hexagonal MgZn3 (space group P63/mmc, hexagonal) | PBE | cell volume V (8 atoms): 130.3 Å³
monoclinic TaWGe2Si2 (space group C2/m, monoclinic) | PET-OMAD-S (machine-learned potential) | unit cell volume: 175.6 Å³ | number of atoms in the cell: 12
IrNiPd4 (space group Amm2) | PET-OMat-S (machine-learned potential) | conventional cell volume (12 atoms): 174.4 Å³
trigonal Sn4Ge7Pb (space group P3m1, trigonal) | PBEsol | cell volume: 336.7 Å³ | number of atoms in the cell: 12 | volume per atom: 28.06 Å³
monoclinic Ca3Ni2In3 (space group C2/m, monoclinic) | r2SCAN | unit cell volume: 379.8 Å³ | number of formula units Z: 2
tetragonal TiTaMoCo9 (space group P4mm, tetragonal) | SevenNet-0 (machine-learned potential) | cell volume (Z = 1): 141.7 Å³
monoclinic Cu2Al2SeS3 (space group C2, monoclinic) | SevenNet-0 (machine-learned potential) | volume of the unit cell: 311.9 Å³ | number of formula units Z: 2
half-Heusler LiZnAs (space group F-43m) | r2SCAN | cell volume V: 206.1 Å³ | number of atoms in the cell: 12
trigonal Mg2Ti3 (space group P-3m1, trigonal) | r2SCAN | unit-cell volume (Z = 16): 1522 Å³
tetragonal TaVS5 (space group I4mm, tetragonal) | PBE | volume of the unit cell (14 atoms): 446.2 Å³
triclinic Hf3MoO9 (space group P-1, triclinic) | r2SCAN | unit cell volume (Z = 2): 305.5 Å³
cinnabar-type HgO | LDA | conventional cell volume: 85.54 Å³ | number of formula units Z: 3